potassium thallium iodide KTlI2 (R3m); PBEsol; ε_s: 9.8
Ag6Au3Sn intermetallic (P2_1/m); r2SCAN; Drude plasma frequency: 5.71 eV; RMS Fermi velocity: 9.02 ×10⁵ m/s; product of resistivity and mean free path: 14.3 ×10⁻¹⁶ Ω m²; lowest plasma frequency ω_p: 5.31 eV; Drude plasma energy (maximum over directions): 6.21 eV; best-axis ρλ: 12.2 ×10⁻¹⁶ Ω m²
FeNi6Au intermetallic (P4/mmm); r2SCAN; logarithmic derivative of the magnetic moment with respect to volume: 0.78; modulus of hydrostatic compression: 201 GPa
NpSe2I12 (R-3m); r2SCAN+rVV10; cohesive energy of the solid: 2.18 eV per atom; ρ: 4.22 g cm⁻³; formation energy with SOC: -0.327 eV per atom
tetragonal strontium molybdate, electron transport; r2SCAN with spin–orbit coupling; thermoelectric power at 300 K and a carrier density of 1e+18 cm⁻³: -627 μV/K; thermoelectric power at 300 K and a carrier density of 1e+19 cm⁻³: -430 μV/K; thermoelectric power at 300 K and a carrier density of 1e+20 cm⁻³: -237 μV/K; thermoelectric power at 300 K and a carrier density of 1e+21 cm⁻³: -82 μV/K
Y8P3SeS4 (R-3m); r2SCAN; normalized first moment of the occupied S 3p projected density of states about E_F: -5.27 eV
SnTl2Cl5F (I4mm); HSE06; calculated band gap: 3.70 eV
PtGe2/Ge(111) contact; r2SCAN; energy per unit interface area: 0.94 J/m²